Calculated properties

* platinum (111) surface with palladium as its second atomic layer and an applied strain of +1.2%: RPBE d-band centre -1.98 eV, lowest exchange energy with the second layer -0.01 eV
* Cu3Ru overlayer on Pt(111) with an interlayer of Ru: VASP (RPBE) d-band centre -2.23 eV, lowest exchange energy with the second layer 0.12 eV, height of OH above the scaling line -0.23 eV, overpotential of oxygen reduction 1.70 V
* Pd/Rh/Ir(111) at −0.9% strain: RPBE d-band centre -2.14 eV, lowest exchange energy with the second layer 0.66 eV, height of OH above the scaling line 0.15 eV